Computed values

TM predicts that Cu3Ni3C2 [R32, No. 155] (1/1 SL) (remark: doubtful: the average over energy may be far from the value at the Fermi level itself, and can even change the other way) has a DOS within ~0.4 eV of E_F of 0.362 states/eV per atom. HSE06 gives YCuIn [P63/mmc] (on the lattice of ScCuIn) a DOS within ~0.2 eV of E_F of 0.468 states/eV per atom. r2SCAN gives MgCdGa4S8 [P-4, No. 81] an average QTAIM charge of Mg of 1.68 e, an average QTAIM charge of Cd of 0.95 e, an average QTAIM charge of Ga of 1.32 e and an average QTAIM charge of S of -0.99 e. r2SCAN+U predicts that KV(SO4)2 [R-3] (at 600 K) has a phonon thermal conductivity (κ_ph) of 1.4 W/m·K, a phonon thermal conductivity of the isotopically pure crystal of 1.4 W/m·K, a κ_L at 100 nm grain size of 1.3 W/m·K, a lattice thermal diffusivity of 0.52 mm²/s, a constant-volume heat capacity of 2.70 MJ/(m³ K) and a heat-capacity-weighted relative anharmonic linewidth (% of phonon frequency) of 6.6.